Simulation summary

Formula & Symmetry & Theory & Result \\
\hline
HfInF$_{7}$ & Amm2, no. 38 & r2SCAN meta-GGA & unit-cell volume (18 atoms) 290.2 Å³; volume per atom 16.12 Å³ \\
KIOF$_{4}$ & P4/n, no. 85 & r2SCAN meta-GGA & unit-cell volume (Z = 2) 232.0 Å³; volume per atom 16.57 Å³ \\
Ti$_{2}$N$_{2}$S & P$\bar{3}$m1, no. 164 & r2SCAN meta-GGA & unit-cell volume 60.50 Å³; number of atoms in the cell 5 \\
ordered GeS$_{0.5}$Te$_{0.5}$ & P4/mmm, no. 123 & r2SCAN meta-GGA & unit-cell volume 93.74 Å³; number of atoms in the cell 4; volume per atom 23.44 Å³ \\
cubic perovskite PuBaO$_{3}$ & - & PBEsol+U & unit-cell volume 85.37 Å³; number of atoms in the cell 5 \\
ordered Si$_{0.5}$Sn$_{0.5}$ & Pm$\bar{3}$m, no. 221 & GFN1-xTB (tight binding) & unit-cell volume 34.41 Å³; number of atoms in the cell 2; volume per atom 17.20 Å³ \\
WNi2Pt4Cu5 & Cm & DFT (PBEsol) & unit-cell volume 308.7 Å³; number of formula units Z 2; volume per atom 12.86 Å³ \\
C3H7O3Br & P1 & r2SCAN meta-GGA & unit-cell volume (14 atoms) 166.2 Å³ \\
ordered Mg$_{0.5}$Zn$_{0.5}$BeSe$_{2}$ & P$\bar{4}$2m, no. 111 & PET-OMat-S (machine-learned potential) & unit-cell volume (8 atoms) 168.9 Å³ \\
AlGa$_{2}$AsTe$_{3}$ & Cm, no. 8 & SG4 & unit-cell volume 388.4 Å³; number of atoms in the cell 14 \\
SnHf$_{2}$S$_{4}$TeSe & Cm, no. 8 & rVV10 & unit-cell volume 468.3 Å³; number of formula units Z 2 \\
HfTa3C4 & Cmmm & HISS & unit-cell volume (16 atoms) 179.4 Å³; volume per atom 11.21 Å³ \\
hexagonal VB$_{2}$ & - & r2SCAN meta-GGA & unit-cell volume 23.32 Å³; number of formula units Z 1 \\
AgPtO$_{2}$ & P2/m, no. 10 & SevenNet-l3i5 (machine-learned potential) & unit-cell volume (Z = 2) 114.1 Å³; volume per atom 14.26 Å³ \\
CaCd$_{3}$O$_{4}$ & Cmmm, no. 65 & DFT (PBEsol) & unit-cell volume (Z = 2) 210.3 Å³ \\
CSi$_{2}$ & P3m1, no. 156 & MACE-MPA-0 (machine-learned potential) & unit-cell volume 148.3 Å³; number of atoms in the cell 12 \\
Zn$_{5}$Hg$_{2}$S$_{7}$ & R3m, no. 160 & PET-OMAD-S (machine-learned potential) & unit-cell volume (hexagonal axes) 874.8 Å³; number of formula units Z 3 \\
Mn$_{2}$O$_{4}$H & Pm, no. 6 & r2SCAN+U & unit-cell volume 62.86 Å³; number of formula units Z 1 \\
GaMg$_{2}$ & P6$_{3}$/mmc, no. 194 & vdW-DF2 & unit-cell volume 132.0 Å³; number of formula units Z 2 \\
PtAu & R-3m & EAM (force field) & unit-cell volume (hexagonal axes, 6 atoms) 95.73 Å³ \\
Ir$_{3}$CoSb$_{4}$Te$_{4}$ & R3, no. 146 & vdW-DF3-opt1 & unit-cell volume (hexagonal axes, Z = 3) 785.7 Å³ \\
Mg2Ge & P4/nmm & LAK & unit-cell volume 122.8 Å³; number of atoms in the cell 6 \\
Ge5SSe2Te2 & R3m & SevenNet-0 (machine-learned potential) & unit-cell volume (hexagonal axes) 773.8 Å³; number of formula units Z 3 \\
In$_{3}$O$_{7}$P & R3m, no. 160 & r2SCAN meta-GGA & unit-cell volume (hexagonal axes) 458.7 Å³; number of formula units Z 3; volume per atom 13.90 Å³ \\